First-principles data

- Ca2CuSe3 (P-3m1, no. 164): r²SCAN magnetic moment per atom 0.0 Bohr magnetons per atom
- VSbO4Se (P2_1, no. 4): r2SCAN+U+rVV10 (remark: the magnetic order is undecided) magnetic moment per atom 0.0 Bohr magnetons per atom